Calculated properties

PBEsol+DMFT gives WMo2O8 [P-3m1] (+3% biaxial strain in the (001) plane) an electronic heat capacity coefficient γ of 11.98 mJ/(mol K²). r²SCAN gives intermetallic Ta<sub>6</sub>W<sub>5</sub>Ru [Immm] an energy above hull of 2 meV/atom, a cohesive energy of 8.01 eV/atom, a states at Fermi level of 0.48 per eV per atom, an unenhanced Sommerfeld coefficient of 13.6 mJ/(mol K²), a density of 17.55 g/cm³ and a formation energy with spin-orbit coupling of -0.192 eV/atom. r²SCAN gives Cu6Sn5 with In on 2 of 10 Sn sites a volume change on forming from the elements of -6.12 %, a heat of formation of -0.0522 eV/atom and an energy above competing phases of -0.0047 eV/atom. r²SCAN predicts that Zr3Ru3Ge2B [P-62m] has an energy above hull of 13 meV/atom, a cohesive energy of 6.38 eV/atom, a states at Fermi level of 0.35 per eV per atom, an unenhanced Sommerfeld coefficient of 7.47 mJ/(mol K²) and a density of 8.79 g/cm³. PBEsol+DMFT gives ScTi<sub>2</sub>N (scandium titanium nitride) [Cmmm] an electronic heat capacity coefficient γ of 10.668 mJ/(mol K²). r²SCAN predicts that NASICON-type KSn<sub>2</sub>(PO<sub>4</sub>)<sub>3</sub> has a vibrational entropy (50 K) of 25 J/(mol K), a vibrational entropy (100 K) of 86 J/(mol K), a vibrational entropy (200 K) of 211 J/(mol K), a vibrational entropy (298 K) of 317 J/(mol K), a vibrational entropy (600 K) of 558 J/(mol K) and a vibrational entropy (1000 K) of 765 J/(mol K). r²SCAN predicts that NaTlS<sub>2</sub> (sodium thallium sulfide) [R-3m] has an isochoric heat capacity (50 K) of 34.0 J/(mol K), an isochoric heat capacity (100 K) of 67.2 J/(mol K), an isochoric heat capacity (200 K) of 89.2 J/(mol K), an isochoric heat capacity (298 K) of 94.8 J/(mol K), an isochoric heat capacity (600 K) of 98.4 J/(mol K) and an isochoric heat capacity (1000 K) of 99.2 J/(mol K). r²SCAN+rVV10 gives glassy AlPBO<sub>x</sub> (Al:P:B = 64:25:11) (remark: a learned potential made the glass) a vibrational entropy at 300 K of 1.62 k_B per atom and a zero-point energy of 101 meV/atom. r²SCAN+rVV10 gives amorphous Al50Hf39Sc11 oxynitride with 47% N (remark: a learned potential made the glass) a vibrational entropy at 300 K of 2.01 k_B per atom and a zero-point energy of 79.6 meV/atom. r²SCAN gives intermetallic TaMo<sub>9</sub> [P2<sub>1</sub>/m] an energy above hull of 3 meV/atom, a cohesive energy of 5.92 eV/atom, a states at Fermi level of 0.53 per eV per atom, an unenhanced Sommerfeld coefficient of 12.6 mJ/(mol K²), a density of 10.95 g/cm³ and a formation energy with spin-orbit coupling of -0.057 eV/atom. Experiment gives TaIr3 (Pm-3m) a density of 20.6 g/cm³ (approximate). r²SCAN predicts that intermetallic TaIr<sub>3</sub> [P6<sub>3</sub>/mmc] has an energy above hull of 15 meV/atom, a cohesive energy of 8.07 eV/atom, a states at Fermi level of 0.33 per eV per atom, an unenhanced Sommerfeld coefficient of 3.12 mJ/(mol K²), a density of 21.24 g/cm³ and a formation energy with spin-orbit coupling of -0.734 eV/atom. r²SCAN predicts that intermetallic HfFe<sub>4</sub>Ir [F-43m] has an energy above hull of 95 meV/atom, a cohesive energy of 5.61 eV/atom, a states at Fermi level of 0.68 per eV per atom, an unenhanced Sommerfeld coefficient of 9.66 mJ/(mol K²), a density of 12.2 g/cm³ and a formation energy with spin-orbit coupling of -0.262 eV/atom. r²SCAN, harmonic predicts that In<sub>5</sub>P<sub>3</sub>Te<sub>3</sub> [Pmm2] has a ratio of the lowest phonon gap's upper edge to its lower (1 if there is no gap) by r2SCAN of 1.49, a zero-point energy by r2SCAN of 29.1 meV per atom and a vibrational entropy at 298 K by r2SCAN of 428 J/(mol K). r²SCAN gives Ag3InGa9 [C2/m] an energy above hull of 166 meV/atom, a cohesive energy of 2.66 eV/atom, a states at Fermi level of 0.36 per eV per atom, an unenhanced Sommerfeld coefficient of 10.9 mJ/(mol K²) and a density of 7.07 g/cm³. r²SCAN predicts that intermetallic La<sub>2</sub>Pd<sub>3</sub>Zn<sub>5</sub> [Ibam] has an energy above hull of 32 meV/atom, a cohesive energy of 3.35 eV/atom, a states at Fermi level of 0.48 per eV per atom, an unenhanced Sommerfeld coefficient of 11.2 mJ/(mol K²) and a density of 7.94 g/cm³. r²SCAN gives Li<sub>2</sub>(BF<sub>4</sub>)F [I4<sub>1</sub>/amd] a vibrational entropy (50 K) of 13.6 J/(mol K), a vibrational entropy (100 K) of 44.0 J/(mol K), a vibrational entropy (200 K) of 106.4 J/(mol K), a vibrational entropy (298 K) of 158.4 J/(mol K), a vibrational entropy (600 K) of 272.0 J/(mol K) and a vibrational entropy (1000 K) of 367.2 J/(mol K).